Compound; Symmetry; Theory; Result
WMoAl6; P-1; PET-OMat-S (machine-learned potential); volume of the unit cell (8 atoms) 121.2 Å³
Y2CI; P63/mmc; DFT-r2SCAN; "unit cell volume 181.8 Å³; number of atoms in the cell 8"
Sm6WO12; R-3; DFT-r2SCAN; "unit cell volume (hexagonal axes) 827.1 Å³; number of formula units Z 3"
BaSrC4N4S4; C2; DFT-PBEsol; "unit cell volume 555.0 Å³; number of formula units Z 2; volume per atom 19.82 Å³"
Co2NiCu5; R-3m; DFT-r2SCAN; "volume of the conventional unit cell (hexagonal axes) 268.1 Å³; number of atoms in the cell 24; volume per atom 11.17 Å³"
PtNiAl2; Fm-3m; DFT-PBEsol; unit cell volume (Z = 4) 209.7 Å³
LuBiO4; C2/c; DFT-HSE06; "volume of the unit cell 304.9 Å³; number of atoms in the cell 24"
Sr2NbAuO6; Fm-3m; DFT-PBE; "unit cell volume (40 atoms) 562.9 Å³; volume per atom 14.07 Å³"
GaSbSeTe2; C2/m; DFT (LDA); volume of the conventional unit cell (Z = 4) 536.4 Å³
ZrPt3S3Se5; Pm; r²SCAN+D3(BJ); "volume of the unit cell (Z = 1) 260.6 Å³; volume per atom 21.72 Å³"
TiPtS2Se2; C2/m; PBE+D3(BJ); "unit cell volume (Z = 2) 233.9 Å³; volume per atom 19.49 Å³"
Cu2MnI4; I-42m; r²SCAN+U; conventional cell volume (Z = 2) 457.8 Å³
Mg4HgTe5; Imm2; PET-MAD-S 1.6+D3(BJ) (machine-learned potential); "unit-cell volume 668.4 Å³; number of formula units Z 2; volume per atom 33.42 Å³"
Cu3Au4Al7O14; R-3m; DFT-r2SCAN; unit cell volume (hexagonal axes, 84 atoms) 892.1 Å³
LaMoB3; P21/m; DFT-r2SCAN; "unit cell volume 122.2 Å³; number of atoms in the cell 10; volume per atom 12.22 Å³"
KTP-type TlTiO(PO4); -; DFT-PBE; "unit cell volume 922.9 Å³; number of atoms in the cell 64"